r2SCAN+U run on VWO4 (I41md) finished: spontaneous magnetization = 0.53 T
r2SCAN+U run on NaCuGaF6 (C2/c) finished: spontaneous magnetization = 0.10 T
r2SCAN run on TiMnGe (P-62m) finished: spontaneous magnetization = 0.66 T, spin polarization at EF = 21 %
r2SCAN run on Ag3Pb4F12 (Im-3) finished: spontaneous magnetization = 0.032 T, spin polarization at EF = -100 %
r2SCAN+rVV10 run on CsCdRuCl6 (C2) finished: spontaneous magnetization = 0.042 T
r2SCAN+U run on Ba3CuFe2O9 (C2/m) finished: spontaneous magnetization = 0.49 T, spin polarization at EF = -32 %
r2SCAN run on Ca3Ni8Cu (R3m) finished: spontaneous magnetization = 0.17 T, spin polarization at EF = -46 %
r2SCAN+rVV10 run on BaCa3Pd (I4mm) finished: spontaneous magnetization = 0.023 T, spin polarization at EF = -10 %
r2SCAN run on CsEuCr2O8 (P-3m1) finished: spontaneous magnetization = 0.29 T
r2SCAN run on Mn2Pd9Bi (P4/mmm) finished: spontaneous magnetization = 0.61 T, spin polarization at EF = -20 %
r2SCAN+U run on ZnMn3Nb2O9 (P3c1) finished: spontaneous magnetization = 0.34 T
r2SCAN run on Co3MnN4 (I-42m) finished: spontaneous magnetization = 0.045 T, spin polarization at EF = -7 %
r2SCAN+U run on Ba2CuAlF9 (P21) finished: spontaneous magnetization = 0.064 T
r2SCAN run on FePd2Pt3 (Cmmm) finished: spontaneous magnetization = 0.67 T, spin polarization at EF = -22 %